Simulation summary

Within r2SCAN, HfFeZn2 (space group R3m) is found to have a unit cell volume (hexagonal axes) of 2538 Å³ and a number of atoms in the cell of 168.
Within r2SCAN, perovskite CaMoO3 is found to have a unit cell volume of 236.8 Å³, a number of formula units Z of 4 and a volume per atom of 11.84 Å³.
Within r2SCAN+D3(BJ), AlSBr (space group P3m1) is found to have a unit cell volume of 73.97 Å³ and a number of formula units Z of 1.
Within BLYP, YInGa4Al2N8 (space group Cm) is found to have a unit cell volume of 424.4 Å³ and a number of atoms in the cell of 32.
Within PBE, ZrTiN2 (space group R-3m) is found to have a unit cell volume (hexagonal axes) of 130.7 Å³ and a number of formula units Z of 3.
Within vdW-DF3-opt1, Zr2WSi2 (space group P4/mbm) is found to have a unit cell volume (10 atoms) of 168.4 Å³ and a volume per atom of 16.84 Å³.
WMoSe2Te2 (space group Pm) was studied in rev-vdW-DF2, where its unit cell volume equals 281.0 Å³, its number of atoms in the cell equals 12 and its volume per atom equals 23.42 Å³.
Within PBEsol, Ni2Si (space group Pnma) is found to have a unit cell volume of 127.4 Å³ and a number of formula units Z of 4.
Within r2SCAN, CdHgSe2 (space group P-4m2) is found to have a unit cell volume (4 atoms) of 117.2 Å³.
Within PBE+U, NaCrHfO4 (space group Pmc21) is found to have a unit cell volume of 324.0 Å³ and a number of formula units Z of 4.
Au (space group Fm-3m) was studied in EAM (force field), where its unit cell volume equals 67.36 Å³ and its number of atoms in the cell equals 4.
Within BLYP, HfTiRhAu3 (space group P4mm) is found to have a unit cell volume (6 atoms) of 110.3 Å³.